DFT results

r²SCAN gives KPr(CO3)2 (C2/c) a ΔEf of -2.3 eV/atom.